First-principles data

Task: estimate the r2SCAN+rVV10 result for P42/mnm TiO2(100) on P42/mnm MgTa2O6(100).
Answer: work of separation per unit area 2.66 J/m², shortest nearest-neighbour distance across the interface 1.90 Å and interface dipole Δ -0.416 eV

Task: estimate the r2SCAN+rVV10 result for Pb-terminated tetragonal perovskite-structured lead titanate (100) covered by chromium(110) (remark: the interface didn't stay intact; this method failed a lab check: a work of adhesion's change between two substrates).
Answer: interface separation energy 1.31 J/m², adhesion work (no more than twice the surface energy of the metal) 1.31 J/m² and Young's contact angle 126 deg

Task: estimate the r2SCAN+rVV10 result for R3m BaTiO3(11-20) on I41/a BaAu2O4(110).
Answer: work of separation per unit area 1.29 J/m², shortest nearest-neighbour distance across the interface 1.97 Å and interface dipole Δ 0.24 eV

Q: What does r2SCAN+rVV10 give for P63/mmc MoSe2(0001) on R-3m RbLaO2(0001)?
A: The work of separation per unit area is 0.27 J/m², the shortest nearest-neighbour distance across the interface is 3.42 Å and the interface dipole Δ is 2.52 eV.

Q: What does r2SCAN+rVV10 give for I41/amd YPO4(100) on R-3m RbHoS2(0001)?
A: The work of separation per unit area is 0.184 J/m², the shortest nearest-neighbour distance across the interface is 3.00 Å and the interface dipole Δ is 0.434 eV.

Task: estimate the r2SCAN+rVV10 result for Fm-3m Cu(100) on Pmc21 AlGaN2(010) [wurtzite (10-10)] (remark: this method failed a lab check: work of separation).
Answer: work of separation per unit area 2.18 J/m²

Q: What does r2SCAN+rVV10 give for hafnium oxide (1̄11) (baddeleyite type) covered by chromium(110) (remark: this method failed a lab check: a work of adhesion's change between two substrates)?
A: The interface separation energy is 2.07 J/m², the adhesion work (no more than twice the surface energy of the metal) is 2.07 J/m² and the Young's contact angle is 110 deg.

Task: estimate the r2SCAN+rVV10 result for I-42d SiO2(110) on F-43m ZnS(110).
Answer: work of separation per unit area 0.77 J/m², shortest nearest-neighbour distance across the interface 1.88 Å and interface dipole Δ 0.04 eV

Task: estimate the r2SCAN+rVV10 result for lead telluride (100) with a strontium oxide (100) overlayer.
Answer: work of separation per unit area 0.500 J/m², shortest nearest-neighbour distance across the interface 2.26 Å and interface dipole Δ -1.11 eV

Task: estimate the r2SCAN+rVV10 result for tin monoxide (001) with a SrGa₄(112) overlayer (remark: this method failed a lab check: work of separation).
Answer: work of separation per unit area 0.49 J/m²

Task: estimate the r2SCAN+rVV10 result for Co₂FeSi(100) with a Pd₃Te₂(010) overlayer.
Answer: work of separation per unit area 3.39 J/m², shortest nearest-neighbour distance across the interface 2.62 Å and junction contact potential 0.65 eV

Q: What does r2SCAN+rVV10 give for indium phosphide (111)A with a CaMg₂Bi₂(0001) overlayer, coincidence cell 3?
A: The work of separation per unit area is 1.07 J/m², the shortest nearest-neighbour distance across the interface is 2.59 Å and the interface dipole Δ is -0.440 eV.